1. CaZnSi2N4 in I-4: PET-MAD-S 1.6 (machine-learned potential) (remark: without LO-TO splitting) highest-frequency Γ mode without LO–TO splitting 911 cm-1
2. MoNi3Pt3 in P6_3/m, hexagonal: r2SCAN ⟨ε2^inter⟩ (800–2500 nm) 83
3. FeGaCl6 in Cm, monoclinic: r2SCAN+U+rVV10 Ga–Cl nearest-neighbor distance 2.11 Å, Fe–Cl nearest-neighbor distance 2.13 Å
4. ZrTiAs in I4/mmm, tetragonal: r2SCAN largest phonon frequency in the Brillouin zone 353 cm-1, mean vibrational frequency 202 cm-1, TD derived from the average phonon frequency 387 K, widest gap in the phonon density of states 0 cm-1, zero-point energy 37.6 meV per atom, specific heat cv at 298 K 0.321 J/g·K
5. monoclinic double perovskite La2MgHfO6, at 600 K: r2SCAN frequency below which phonons contribute 50% of κL 49 cm-1, frequency below which phonons contribute 90% of κL 178 cm-1
6. Lu5In3O in I4/mcm: r2SCAN partial DOS of Lu 5d states at EF per eV and Lu atom 0.32, partial DOS of Lu 4f states at EF per eV and Lu atom 0.001, partial DOS of In 5s states at EF per eV and In atom 0.005, partial DOS of In 5p states at EF per eV and In atom 0.12, partial DOS of O 2p states at EF per eV and O atom 0.023
7. Ba8CuAu3 in C2/m, monoclinic: HSEsol+SOC average DOS within approximately ±0.4 eV of the Fermi level 0.813 states/eV per atom
8. Ba4CaSe5 in R-3m: r2SCAN+rVV10 hull distance 27 meV per atom, E_coh per atom 4.82 eV/atom, theoretical density 4.82 g/cm³
9. Y3PdPt2 in Cmmm, orthorhombic: r2SCAN electronic density of states N(EF) with SO coupling 0.54 per eV per atom
10. Ni(001) on TiO2(100) (rutile structure): r2SCAN+rVV10 (remark: this method failed a lab check: a work of adhesion's change between two substrates) work of separation 1.48 J m-2, Wad (capped at 2γ_metal) 1.48 J m-2, contact angle θ 119 degrees; vs experiment: Ni on TiO2: work of adhesion 1.76 J/m² (liquid metal, sessile drop)
11. La2Pd3AgAs4 in P-4m2, tetragonal: r2SCAN λ_dip (reflectance) 740 nm, dip reflectance 42 %
12. CaPtIn in Pnma, orthorhombic: r2SCAN interband contribution to ε2 at 0.5 eV 55, interband contribution to ε2 at 0.75 eV 45, interband contribution to ε2 at 1 eV 30, interband contribution to ε2 at 1.25 eV 20, interband contribution to ε2 at 1.5 eV 16, interband contribution to ε2 at 2 eV 12
13. CoIn2IO8 in Cmmm: r2SCAN conduction-band effective mass 42.00 mₑ
14. CaHf2Rh3 in P4/mmm: r2SCAN Hf–Rh nearest-neighbor distance 2.69 Å, Ca–Rh nearest-neighbor distance 3.14 Å
15. SrCrRhP2 in I-4m2: r2SCAN shear modulus 43.0 GPa, Young modulus 110 GPa, Poisson's ratio σ 0.28, theoretical density 5.46 g/cm³, K 77.6 GPa, universal anisotropy factor AU 1.1
16. Mg3ZnTe4 in P-43m, cubic: BLYP softest optical mode frequency at q = 0 (negative if unstable) 59.47 cm-1
17. ZrTa4Mn5 in P4/mmm: r2SCAN EFG tensor eigenvalue Vzz for Zr -3.78 ×10²¹ V/m², Zr-site field-gradient asymmetry parameter 0.00, magnitude of the Zr quadrupole coupling constant 16.1 MHz, Zr NQR frequency ν_NQR (highest line) 4.83 MHz
18. Hf3SiO8 in I-42m, N on O's site, site 8i at 0.2 0.2 0.42: r2SCAN with HSE06 band edges 0–0 transition energy for electron capture starting from charge state 0 4.39 eV, reorganisation energy λ for electron capture by a centre of charge 0 1.46 eV, average phonon energy ⟨ħω⟩ for electron trapping at a defect of charge 0 58 meV, PL peak position for radiative electron capture by the 0 charge state 2.93 eV, PL band width W(300 K) for electron capture by the 0 state 0.76 eV
19. HfS2 (hafnium disulphide) in R-3m, rhombohedral, Fe_{Hf}, in the growth that favours it most: r2SCAN+rVV10 with HSE06 band edges defect formation energy at mid-gap 1.46 eV
20. monoclinic ScOF in P21/c: HSE06 computed Eg^dir 6.458 eV
21. Ba2BiS3 in Immm: r2SCAN+rVV10 light transmittance τv of a 10 nm layer 50 %, spectral width of the indefinite-permittivity range 1.22 eV, ⟨ε2^inter⟩ (800–2500 nm) 0.11
22. PdAsSe (2 1 0) in P2_13, cubic, As termination above a half layer of Pd, Se, Se and Se: r2SCAN work function Φ 5.1 eV
23. ilmenite-type magnesium metastannate, at 600 K: r2SCAN median mean free path (MFP) of heat-conducting phonons 34 nm, median heat-carrier speed 3.7 km s⁻¹, thermal-conductivity-weighted median phonon lifetime 8.2 ps
24. La4Y11S22 in C2/m: r2SCAN volume per atom 24 Å3/atom